First-principles data

RPA, on RPBE's structures predicts that the ReHfSi(10$\bar{1}$0) surface in #189 (sites: 1) has a RPA adsorption energy of H of -1.06 eV.